crystal; space group; system; method; remark; energy of substitution [eV]
YPdAl5; P4/mmm; In substituting for Pd, 1 in 4; DFT-HSE06; -; 4.4
AgIn5; I4/mcm, tetragonal; Sn substitutional on In (9-fold site), on 1 of 20 sublattice sites; DFT-r2SCAN; doubtful; 0.4
Heusler ScPd2Sn; Fm-3m; Ta substituting for Sc, 1 in 8; DFT (LDA); doubtful: it includes the strain energy of another functional's geometry; 2.3
Sn2Sb2Se5; P-3m1, trigonal; As substitutional on Sb, on 1 of 8 sublattice sites; DFT-HSE06; doubtful: it includes the strain energy of another functional's geometry; 0.5
chalcopyrite AgAlSe2; -; Cd substitutional on Ag, on 1 of 10 sublattice sites; SOGGA; -; 0.7
YSc3Cu4; P4/mmm; Nb substituting for Sc (site 3 of 3), 1 in 12; optPBE-vdW; doubtful: it includes the strain energy of another functional's geometry; 1.3
ScCuSnSe2Te; Cmcm, orthorhombic; In substitutional on Sn, on 1 of 6 sublattice sites; BEEF-vdW; doubtful: it includes the strain energy of another functional's geometry; -0.2
Ta5VCN5; P3m1, trigonal; Sn substitutional on vanadium, on 1 of 4 sublattice sites; TM; doubtful: it includes the strain energy of another functional's geometry; 4.9